Fe3Tc/a-ZrO2 gate stack by r2SCAN (remark: a learned potential made the glass; this method failed a lab check: effective work function on HfO₂) -> EWF 4.36 eV
CaMg2As2(0001) grown on trigonal La2O3(0001) by r²SCAN+rVV10 -> work of separation W_sep 1.02 J/m^2, minimum interfacial distance 2.00 Å, interface dipole barrier 0.65 eV
melt-quenched amorphous SiSe (atomic ratio Si:Se = 12:88) by r²SCAN+rVV10 (remark: a learned potential made the glass) -> harmonic phonon specific heat at 100 K 0.229 J g⁻¹ K⁻¹, harmonic phonon specific heat at 150 K 0.272 J g⁻¹ K⁻¹, harmonic phonon specific heat at 200 K 0.296 J g⁻¹ K⁻¹, harmonic phonon specific heat at 250 K 0.310 J g⁻¹ K⁻¹, harmonic phonon specific heat at 300 K 0.318 J g⁻¹ K⁻¹, harmonic phonon specific heat at 400 K 0.328 J g⁻¹ K⁻¹
AuCu3/BP(110) by r2SCAN -> interfacial energy γ 1.84 J/m^2
TiMn2Ga (space group Fm-3m), -2.4% biaxial strain in the (001) plane by r2SCAN (remark: doubtful) -> V/N 14.0 Å^3/atom
TiO(OH)2 (space group P21/c, monoclinic) by r2SCAN -> calculated band gap 3.63 eV
ScOCl (space group Pmmn, orthorhombic), two-dimensional structure, 2 layers by HSE06+D3 -> surface electron affinity (EA) 3.26 eV
GaAlAsSb (11-20) (space group R3m, rhombohedral), 10.4 Å film by LDA -> surface electron affinity (EA) 4.32 eV
CaMgPd2O6 (space group Amm2, orthorhombic) by PBEsol -> electron band mass 0.97 m0
Rb2PbHfSe4 (space group P-1, triclinic), P2/m order by HSE06 -> calculated band gap 1.23 eV
P2Te2O9 (space group Cc, monoclinic), electron trapped by its own lattice distortion by r2SCAN -> polaron stabilization energy 1.18 eV, level position below the CBM 3.00 eV, distortion energy E_dist 1.82 eV, migration barrier 0.61 eV
Co2Zn (space group Cmcm, orthorhombic) by r2SCAN -> nearest-neighbour Co–Co distance 2.36 Å, distance between the nearest cobalt and zinc atoms 2.47 Å